Calculated properties

Cs2Mo3O10 (space group C2/c) by r²SCAN -> unit cell volume (Z = 4) 1171 Å³
YHfRuAg (space group P4mm) by r²SCAN -> unit cell volume 80.10 Å³, number of formula units Z 1
Ta8B11 (space group Imm2) by r²SCAN -> volume of the unit cell (Z = 2) 393.7 Å³
WV2C (space group Cmcm) by PBEsol -> unit-cell volume 178.3 Å³, number of formula units Z 4
Ac3Ir (space group Pnma) by r²SCAN -> conventional cell volume (Z = 4) 581.0 Å³, volume per atom 36.31 Å³
CsAlI4 (space group I-42m) by r²SCAN+rVV10 -> cell volume (12 atoms) 599.8 Å³
RhPdCu (space group Pmmn) by r²SCAN -> unit cell volume (Z = 2) 80.82 Å³, volume per atom 13.47 Å³
Na2ThF6 (space group P321) by r²SCAN+rVV10 -> unit cell volume (9 atoms) 115.1 Å³
CeAuSn (space group F-43m) by r²SCAN -> volume of the unit cell (Z = 4) 328.3 Å³
Ta6NbMo5 (space group Cmmm) by r²SCAN -> cell volume V 404.2 Å³, number of atoms in the cell 24
K2AcLaSe4 (space group P2/m) by SOGGA -> volume of the conventional unit cell 257.2 Å³, number of atoms in the cell 8, volume per atom 32.15 Å³
palladium monogermanide (space group F-43m) by PET-OMAD-S (machine-learned potential) -> unit-cell volume 170.4 Å³, number of atoms in the cell 8